| Crystal | Space group | Functional | States at the Fermi level per eV per atom of its element (Y 4d) | States at the Fermi level per eV per atom of its element (Ge 4s) | States at the Fermi level per eV per atom of its element (Ge 4p) | States at the Fermi level per eV per atom of its element (Se 4p) |
|---|---|---|---|---|---|---|
| Y3GeSe2 | P-3m1, No. 164 | r²SCAN | 0.44 | 0.003 | 0.13 | 0.064 |